1. CaTiO3 (Cmcm), (001) surface, ending in Ca2O2 over O, from the bulk band edges: DFT (r2SCAN) surface ionization energy 4.26 eV